According to GGA-PBE, AlGaPbTe4 [I222, orthorhombic] has a volume of the unit cell (14 atoms) of 460.0 Å³.
At the GGA-PBEsol level, MoTaW2 [Pmmm, orthorhombic] shows a cell volume V of 64.04 Å³ and a number of formula units Z of 1.
At the r²SCAN level, HfV2 [I4/mmm] shows a unit cell volume (Z = 2) of 103.9 Å³.
According to r²SCAN, RePt [R-3m] has a volume of the conventional unit cell (hexagonal axes, Z = 3) of 88.86 Å³ and a volume per atom of 14.81 Å³.
At the r²SCAN level, Ga2Ta2W [P4/mbm, tetragonal] shows a unit cell volume (10 atoms) of 158.9 Å³ and a volume per atom of 15.89 Å³.
At the r²SCAN level, CdMgTe2 [R3m, rhombohedral] shows a volume of the conventional unit cell (hexagonal axes) of 828.6 Å³ and a number of atoms in the cell of 24.
According to r2SCAN+rVV10, BaK2SnTe4 [I-42m, tetragonal] has a cell volume V (Z = 2) of 588.6 Å³ and a volume per atom of 36.79 Å³.
At the r²SCAN level, RbB3O5 [P212121] shows a unit cell volume (Z = 4) of 460.1 Å³.
According to r²SCAN, BaMgSc2 [Fm-3m, cubic] has a volume of the conventional unit cell of 469.2 Å³ and a number of atoms in the cell of 16.
At the r2SCAN+rVV10 level, Ga3S7 [Pc, monoclinic] shows a cell volume (Z = 8) of 1845 Å³.
According to SevenNet-l3i5 (machine-learned potential), Bi4Ca4CsK2Rb [I4mm, tetragonal] has a volume of the unit cell of 1037 Å³ and a number of formula units Z of 2.
According to GGA-PBEsol, AlLiPtTi [F-43m, cubic] has a conventional cell volume of 224.8 Å³, a number of formula units Z of 4 and a volume per atom of 14.05 Å³.